First-principles data

We ran r2SCAN meta-GGA on ordered CaLaIr4As3.5P0.5 (I4mm) and found that its E_form is -0.8 eV per atom.